Simulation summary

According to r²SCAN, La4ThSb5 (space group I4/m) has a shear modulus G of 35 GPa and a Young's modulus (Y) of 87 GPa.

According to r2SCAN with spin–orbit coupling, holes in the valence band of Zn5SeS4 (space group P3m1, No. 156) has a Seebeck coefficient α for a doping density of 1e+18/cm³ at 600 K of 497 μV/K, a Seebeck coefficient α for a doping density of 1e+19/cm³ at 600 K of 304 μV/K, a Seebeck coefficient α for a doping density of 1e+20/cm³ at 600 K of 151 μV/K and a Seebeck coefficient α for a doping density of 1e+21/cm³ at 600 K of 49 μV/K.